Simulation summary

compound & space group & theory & excess of the least direct gap over the band gap by DD-r2SCANH [eV] \\
\hline
Li3Zr2TiRh3Sn2Ge & I-4m2 & DD-r2SCANH with spin-orbit coupling & 0.18 \\
Cu2BeSnS4 & I-42m & DD-r2SCANH with spin-orbit coupling & 0.00 \\
lead tetragermanate & C2 & DD-r2SCANH with spin-orbit coupling & 0.13 \\
Be3N2 & Ia-3 & DD-r2SCANH & 0.00 \\
ScLiSeS & R3m & DD-r2SCANH with spin-orbit coupling & 0.97 \\
VGa3O7 & C2 & DD-r2SCANH with spin-orbit coupling & 0.20 \\
SnNa2Se3 & P21/c & DD-r2SCANH with spin-orbit coupling & 0.00 \\
BiNbO4 & Pnna & DD-r2SCANH with spin-orbit coupling & 0.09 \\
disodium tetrachloromercurate & Cmmm & DD-r2SCANH with spin-orbit coupling & 0.01 \\
BeZn3Te4 & P63mc & DD-r2SCANH with spin-orbit coupling & 0.02 \\
Pt3Cs2Se4 & Fmmm & DD-r2SCANH with spin-orbit coupling & 0.15 \\
2H-SiC & P63mc & DD-r2SCANH & 1.92 \\
CdIn2SnP4 & I-4 & DD-r2SCANH with spin-orbit coupling & 0.00 \\
Ga4ZnAs4S & R3m & DD-r2SCANH with spin-orbit coupling & 0.00 \\